compound & theory & free energy of grain boundary segregation [eV] & segregation energy at the most favorable site [eV] & misfit volume ΔV [Å^3] \\
\hline
Al alloyed with Ru (T = 700 K) & r2SCAN & -0.514 & -0.571 & -7.59 \\